Simulation summary

1. TaOI2 (C2/m): r2SCAN+D3(BJ) conventional cell volume (16 atoms) 431.9 Å³
2. spinel ZnIn2O4 (Fd-3m): r2SCAN cell volume (Z = 8) 711.1 Å³
3. intermetallic MnIr5 (P2/m): r2SCAN unit-cell volume 84.36 Å³, number of formula units Z 1, volume per atom 14.06 Å³
4. CaGe2P2 (C2/m): rev-vdW-DF2 cell volume V 208.1 Å³, number of formula units Z 2, volume per atom 20.81 Å³
5. chromium niobium carbide Cr2Nb2C3 (I4/mmm): PET-OMat-S (machine-learned potential) volume of the conventional unit cell (Z = 2) 156.6 Å³
6. intermetallic HfTa3Nb4 (P4/mmm): HSE06 cell volume (Z = 1) 147.8 Å³
7. mercury nickel selenide HgNiSe2 (P6_3/m): r2SCAN+rVV10 cell volume 601.2 Å³, number of formula units Z 6, volume per atom 25.05 Å³
8. intermetallic TiRh3 (Pm-3m): vdW-DF3-opt2 unit cell volume (4 atoms) 55.82 Å³, volume per atom 13.96 Å³
9. Sb2SnSe5 (P1): SevenNet-l3i5+D3(BJ) (machine-learned potential) unit cell volume (Z = 1) 250.2 Å³
10. titanium tin telluride TiSnTe4 (Cmc2_1): rev-vdW-DF2 unit cell volume 718.4 Å³, number of formula units Z 4
11. beryllium phosphide Be3P2 (P4_2/nmc): r2SCAN unit cell volume 131.8 Å³, number of atoms in the cell 10, volume per atom 13.18 Å³
12. intermetallic Zr3Ru4In (R-3m): r2SCAN unit-cell volume (hexagonal axes, 24 atoms) 408.0 Å³, volume per atom 17.00 Å³